With r²SCAN, we obtain for NaLa(CO₃)₂ (Pmc2₁, orthorhombic) a static dielectric constant of 9.2.
With r²SCAN, we obtain for HfZr₂TiO₈ (P4̄2m, tetragonal) (-1% biaxial strain in the (100) plane) a static dielectric constant of 29.4.
With r²SCAN, we obtain for ScIn(BO₃)₂ (R3̄, rhombohedral) a static dielectric constant of 10.8.
With r²SCAN, we obtain for In₄Sn₃O₁₂ (P1, triclinic) a static dielectric constant of 17.3.